* NdTmO2Te in I4mm: r2SCAN cell volume V (Z = 2) 197.4 Å³
* CsIn$_{2}$NbSe$_{6}$ in P1: HSEsol cell volume V 313.8 Å³, number of atoms in the cell 10, volume per atom 31.38 Å³
* La$_{2}$MgSc in Pmm2: PBEsol cell volume V (Z = 1) 113.0 Å³, volume per atom 28.26 Å³
* Be$_{5}$SeTe$_{4}$ in I$\bar{4}$: r²SCAN+rVV10 cell volume V 425.0 Å³, number of formula units Z 2